Simulation summary

CaHfF6 in Fm-3m by PBEsol, with HSE06's band energies → percentage of hole resistivity due to acoustic phonon scattering (rounded to the nearest 5%) 10 %, hole transport relaxation time τh 2 fs, μh (best axis, full matrix elements) 0.0 cm²/Vs, magnitude of the Seebeck coefficient at a hole concentration of 10¹⁸ cm⁻³ in that model 790 μV/K, hole DOS effective mass from the HSE06 band structure 16.34 m_0, hole mobility weighted by the density-of-states effective mass to the power 3/2 31 cm²/Vs
zinc-blende gallium phosphide in F-43m, #216 by PBEsol, with HSE06's band energies → percentage of hole resistivity due to acoustic phonon scattering (rounded to the nearest 5%) 30 %, hole transport relaxation time τh 70 fs, μh (best axis, full matrix elements) 250 cm²/Vs, magnitude of the Seebeck coefficient at a hole concentration of 10¹⁸ cm⁻³ in that model 430 μV/K, hole DOS effective mass from the HSE06 band structure 0.88 m_0, hole mobility weighted by the density-of-states effective mass to the power 3/2 210 cm²/Vs
WMoS4 in P-6m2, carriers: holes by PBEsol, with HSE06's band energies → percentage of hole resistivity due to acoustic phonon scattering (rounded to the nearest 5%) 80 %, hole DOS effective mass from the HSE06 band structure 0.60 m_0
AlInO3 in P6_3/mmc, #194 by PBEsol, with HSE06's band energies → percentage of hole resistivity due to acoustic phonon scattering (rounded to the nearest 5%) 10 %, hole transport relaxation time τh 10 fs, hole mobility μh along the tetragonal, trigonal or hexagonal c axis 15 cm²/Vs, μh (best axis, full matrix elements) 15 cm²/Vs, magnitude of the Seebeck coefficient at a hole concentration of 10¹⁸ cm⁻³ in that model 660 μV/K, hole DOS effective mass from the HSE06 band structure 5.84 m_0